Crystal & Space group & Functional & Result \\
\hline
K₃BiNi₂O₆ & C2/m, No. 12 & r2SCAN+U & volume of the conventional unit cell (24 atoms) 320.2 Å³ \\
Mg₂BrCl₃ & Pm, No. 6 & MACE-MPA-0+D3(BJ) (machine-learned potential) & volume of the unit cell 140.1 Å³; number of formula units Z 1; volume per atom 23.35 Å³ \\
CuAuZn₂Ge₂ & R3m, No. 160 & PET-OMat-S (machine-learned potential) & conventional cell volume (hexagonal axes, Z = 3) 321.2 Å³ \\
In6As2PSb3 & P31m & DFT (PBE) & volume of the unit cell 389.0 Å³; number of atoms in the cell 12 \\
K₃CdB₅O₁₀ & P2₁/c, No. 14 & DFT (r2SCAN) & unit cell volume 1024 Å³; number of formula units Z 4 \\
Si3O4 & C2 & DFT (r2SCAN) & cell volume (Z = 2) 188.9 Å³; volume per atom 13.49 Å³ \\
K₃AgO & Pm3̄m, No. 221 & r2SCAN+rVV10 & unit cell volume (5 atoms) 144.6 Å³ \\
K₃Cd₂Cl₇ & I4/mmm, No. 139 & DFT (PBEsol) & unit cell volume (24 atoms) 680.0 Å³ \\
Na₂Sn₃I₈ & C2/m, No. 12 & r2SCAN+rVV10 & unit-cell volume (Z = 2) 1032 Å³ \\
Rh₂ZnB₂ & I4/mmm, No. 139 & r2SCAN-L & unit cell volume 110.5 Å³; number of formula units Z 2; volume per atom 11.05 Å³ \\
Cs₄Au₃Ag & Pmm2, No. 25 & hybrid DFT (HSE06) & unit cell volume (8 atoms) 346.6 Å³ \\
ErMn₃B & P4mm, No. 99 & DFT (r2SCAN) & unit cell volume (5 atoms) 72.70 Å³ \\
Ta₃Nb₅Mo₄ & I4/mmm, No. 139 & HSE03 & volume of the unit cell 407.5 Å³; number of formula units Z 2 \\
beta-PbO2 & P42/mnm & hybrid DFT (HSE06) & volume of the unit cell (Z = 2) 83.09 Å³ \\
SiS & Pnma & r2SCAN+D4 & unit-cell volume 178.3 Å³; number of formula units Z 4; volume per atom 22.29 Å³ \\
CSi₇ & R3m, No. 160 & PET-OMat-S (machine-learned potential) & unit cell volume (hexagonal axes) 427.6 Å³; number of atoms in the cell 24 \\